First-principles data

1. Mg3MoO6 (R3): r²SCANh net moment 0.00 μB/formula unit
2. GaCrVO4 (Imma): PBE+U net magnetic moment 0.00 μB/formula unit
3. trigonal Hf<sub>6</sub>Sc<sub>9</sub>BaRb<sub>2</sub>N<sub>18</sub> (#162): r2SCAN meta-GGA total spin moment 0.00 μB/formula unit
4. Mg2TiFeRh4 (P4/mmm): r2SCAN meta-GGA total spin moment 4.2 μB per formula unit
5. orthorhombic RhPbO<sub>3</sub> (#63): r2SCAN meta-GGA total spin moment per formula unit 0.00 μB
6. rhombohedral Zn<sub>2</sub>Co<sub>15</sub>Lu<sub>2</sub> (#166): r2SCAN meta-GGA magnetic moment 24.45 μB per formula unit
7. monoclinic BiSb<sub>7</sub>Te<sub>12</sub> (#12): r²SCAN+D4 total spin moment 0.00 μB/formula unit
8. orthorhombic VK<sub>3</sub>O<sub>4</sub> (#62): r2SCAN meta-GGA magnetic moment per formula unit 0.00 μB
9. Au2RuO6 (I4/mmm): r2SCAN meta-GGA total magnetic moment 0.00 μB/formula unit
10. monoclinic Al<sub>2</sub>MnI<sub>4</sub>Br<sub>4</sub> (#12): r²SCAN+U+rVV10 net magnetic moment 0.00 μB per formula unit
11. tetragonal TaAmRa<sub>2</sub>O<sub>6</sub> (#87): r2SCAN meta-GGA total magnetic moment 6.0 μB/formula unit
12. tetragonal In<sub>4</sub>ScY<sub>5</sub> (#123): r2SCAN meta-GGA net moment 0.00 μB/formula unit
13. hexagonal AlCu<sub>2</sub>Mo (#194): PBEsol+SOC (remark: another spin order may be lower) magnetic moment per formula unit 0.88 μB
14. rhombohedral Fe<sub>3</sub>Y (#166): DFT (PBEsol) magnetic moment 4.81 μB per formula unit
15. monoclinic GdCI (#12): r²SCAN+rVV10 magnetic moment 0.00 μB/formula unit
16. SrNbON (P63mc): r2SCAN meta-GGA total magnetic moment per formula unit 0.00 μB
17. calciotantite (Ta<sub>4</sub>CaO<sub>11</sub>): r²SCAN+rVV10 magnetic moment 0.00 μB per formula unit
18. CdTiO3 (Pna21): r2SCAN meta-GGA magnetic moment per formula unit 0.00 μB
19. Ca9Pt2O9 (I4/mmm): r2SCAN meta-GGA (remark: the magnetic order is undecided) net magnetic moment 1.64 μB/formula unit
20. tetragonal Zn<sub>4</sub>Ag<sub>8</sub>Ca (#139): r2SCAN meta-GGA total magnetic moment per formula unit 0.00 μB
21. strontium chlorapatite (Sr<sub>5</sub>P<sub>3</sub>O<sub>12</sub>Cl): r²SCAN+rVV10 net moment 0.00 μB/formula unit
22. HfZr3N2 (Amm2): r2SCAN meta-GGA magnetic moment 0.00 μB per formula unit
23. CrSb2O7 (C2/c): r²SCAN+U+rVV10 (remark: the magnetic order is undecided) magnetic moment 2.0 μB/formula unit
24. monoclinic InPdSr<sub>4</sub> (#15): r2SCAN meta-GGA net moment per formula unit 0.45 μB
25. rhombohedral InNb<sub>2</sub>Ti<sub>2</sub> (#166): r2SCAN meta-GGA total magnetic moment 0.00 μB/formula unit
26. cubic CuPt<sub>7</sub> (#225): r2SCAN meta-GGA magnetic moment 0.00 μB/formula unit
27. orthorhombic Cs<sub>2</sub>FeO<sub>5</sub>As (#40): r²SCAN+U magnetic moment per formula unit 0.00 μB
28. ScHfNiIr (F-43m): r2SCAN meta-GGA magnetic moment per formula unit 0.00 μB
29. tetragonal Ba<sub>4</sub>O<sub>5</sub> (#99): DFT (PBEsol) total spin moment 0.00 μB per formula unit
30. orthorhombic VZrHf<sub>2</sub>N<sub>4</sub> (#47): DFT (PBEsol) (remark: another spin order may be lower) total magnetic moment 1.12 μB per formula unit
31. tetragonal Ni<sub>2</sub>CuMg<sub>5</sub>O<sub>8</sub> (#123): AM05 (remark: other calculations of this phase find no net moment) net magnetic moment 1.59 μB/formula unit
32. SrBiO2Cl (Cmcm): r²SCAN+rVV10 total magnetic moment 0.00 μB per formula unit